| Compound | Space group | Theory | Result |
|---|---|---|---|
| PtAu2 | C2/m | r2SCAN | cell volume V 200.4 Å³; number of atoms in the cell 12 |
| ordered Na0.5Li1.5ZrS3 | C2/m | r2SCAN | cell volume V (24 atoms) 452.4 Å³ |
| ordered In0.5Al1.5O3 | Cm | MACE-MPA-0+D3(BJ) (machine-learned potential) | cell volume V (20 atoms) 213.4 Å³ |
| BiP4TaO10 | Pc | PBE | cell volume V (32 atoms) 496.2 Å³ |